Computed values

We ran DFT-HSE06 on F on O's site next to a vacancy of O in cubic Sc2O3 [Ia-3] and found that its (3+/2+) charge transition level above the VBM is 3.23 eV, its (3+/2+) charge transition level below the CBM is 2.47 eV, its (2+/+) charge transition level above the VBM is 3.98 eV, its (2+/+) charge transition level below the CBM is 1.72 eV, its (+/0) charge transition level above the VBM is 5.07 eV and its (+/0) charge transition level below the CBM is 0.63 eV. When Mg2RhIn3 [Pmma, No. 51] is calculated with DFT-r2SCAN, the ρλ product along the least favorable axis is 26.5 ×10⁻¹⁶ Ω m². We ran DFT-HSE06 on h-WO3 [P6/mmm, No. 191] (under biaxial strain of -1% in the (11-20) plane) and found that its out-of-plane strain normal to (11-20) is 0.335 %. When Y6PtO12 [R-3, No. 148] is calculated with DFT-HSE06, the ion-clamped dielectric constant is 6.18, the optical refractive index is 2.49, the linear birefringence is 0.103, the sub-bandgap reflectance is 0.182 and the electronic polarizability αe is 38.8 Å³ per formula unit. When Sc6C2O3N [C2/m, No. 12] is calculated with DFT-r2SCAN, the mean atomic volume is 11.7 A^3/atom. We ran r2SCAN + SOC on TaOsSb [F-43m, No. 216] and found that its r2SCAN band gap with spin-orbit coupling is 0.71 eV. When LiV4O5F7 [P1, No. 1] is calculated with r2SCAN+U, the ρ is 3.60 g cm⁻³ and the ΔE vs. competing phases is 68 meV atom⁻¹. We ran DFT-r2SCAN on Y at infinite dilution in ZrAl8C7 [R-3m, No. 166] (remark: it replaces Zr; with a chemical potential of -2.16 eV for the replaced atom) and found that its enthalpy of solution from the pure element is -1.23 eV. When C3H9F6N3O2V2 [P222_1, No. 17] is calculated with r2SCAN+U+rVV10, the average Bader volume of V is 7.3 Å^3, the average Bader volume of C is 10.2 Å^3, the average Bader volume of O is 19.2 Å^3, the average Bader volume of N is 13.7 Å^3, the average Bader volume of H is 3.5 Å^3 and the average Bader volume of F is 14.1 Å^3. We ran r2SCAN+rVV10 on SrNi2Cd [R-3m, No. 166] (remark: doubtful) and found that its Fermi-surface average of vF is 4.918 10⁵ m/s. We ran DFT-r2SCAN on a neutral V-on-Ti antisite (site 3 of 3) in Ti3VC2P2 [P3m1] (32-atom cell) and found that its mean radial shift ⟨Δr⟩ of the defect's first neighbours (negative if inward) is -0.029 Å and its maximum change in position of a host atom is 0.039 Å. When Ca2P2O7·2H2O [P-1] is calculated with DFT-r2SCAN, the ion-clamped dielectric constant is 2.50, the vibrational part of the static dielectric constant is 3.77, the optical refractive index is 1.58, the linear birefringence is 0.027, the sub-bandgap reflectance is 0.050 and the electronic polarizability αe is 14.8 Å³ per formula unit. We ran DFT-r2SCAN on SrZrSi2O7 [P2_1/c, No. 14] (temperature: 600 K) and found that its κL along a in a single 100 nm grain is 1.9 W m⁻¹ K⁻¹, its lattice thermal conductivity κL of an individual 100 nm crystallite along the b axis is 1.4 W m⁻¹ K⁻¹ and its lattice thermal conductivity along the c axis within a single 100 nm grain is 1.8 W m⁻¹ K⁻¹. When a Co substitutional on Ga (Co(Ga)) in huntite-type NdGa3(BO3)4 is calculated with r2SCAN with HSE06 band edges, the unpaired-spin count for q = +1 is 1, the unpaired-spin count for q = 0 is 0.00, the unpaired-spin count for q = -1 is 3 and the unpaired-spin count for q = -2 is 2. We ran DFT-r2SCAN on Tutton salt Tl2Mg(SO4)2·6H2O and found that its Vzz(Tl) is -4.22 ×10²¹ V/m², its EFG asymmetry parameter η at the Tl site is 0.39, its Vzz(Mg) is -0.85 ×10²¹ V/m², its EFG asymmetry parameter η at the Mg site is 0.67, its absolute value of eQV_zz/h at the magnesium nucleus is 4.08 MHz and its maximum magnesium nuclear quadrupole resonance (NQR) frequency is 1.14 MHz. When MnTi(PO4)2 [R3, No. 146] is calculated with r2SCAN+U, the modulus of rigidity (G) is 54.6 GPa, the tensile modulus is 142 GPa, the Poisson's coefficient ν is 0.30, the ρ is 3.25 g cm⁻³, the bulk modulus is 120 GPa and the universal anisotropy factor AU is 0.06. We ran PBEsol+DMFT at 600 K with J = 0.4 eV and a fixed double counting on Hf5FePd14 [P4/m] (j: 0.4, double counting: fixed, bands: pbesol, kelvin: 600) and found that its spectral weight on magnetic ions normalised to the total at the poorer edge of the DMFT energy gap, assigned 0 if there is no gap or a broad band sets it is 0.00 %. When C19H15ClN4O [Cc, No. 9] is calculated with r2SCAN+rVV10, the E_hull is 242 meV atom⁻¹, the cohesive energy (E_coh) is 5.18 eV per atom and the ρ is 1.45 g cm⁻³. We ran DFT-r2SCAN on Zn6As5 [R-3c, No. 167] and found that its ρλ product along the least favorable axis is 31.0 ×10⁻¹⁶ Ω m². We ran DFT-HSE06 on Sn in place of Ga or In at the interface of In0.25Ga0.75N on GaN(0001) (2.85×10¹⁴ per cm²) and found that its segregation energy from bulk GaN is -0.27 eV, its segregation energy from bulk In0.25Ga0.75N is -0.01 eV and its impurity energy difference (In0.25Ga0.75N bulk minus GaN bulk) is -0.26 eV. We ran PET-OMat-S (machine-learned potential) on LaIr3B [Pm-3m, No. 221] and found that its E_form is -0.49 eV per atom. When Sc2AsPSe6Te2 [P1] is calculated with HLE16, the calculated minimum direct band gap is 0.591 eV. We ran DFT-r2SCAN on the (01-18) surface of Ti4C3N [R-3m] (ending in Ti4C3N over Ti4C3N) and found that its specific surface energy is 1.66 J/m^2. When C49-TiSi2(010) contact on Si0.5Ge0.5(001) with As at the Ge or Si site of the interface (0.81×10¹⁴ cm⁻²) is calculated with DFT-r2SCAN (remark: the reference site may not be converged; an idealized interface; this method failed its lab check), the segregation energy from bulk Si0.5Ge0.5 is -1.46 eV and the segregation energy from bulk C49-TiSi2 is -1.40 eV.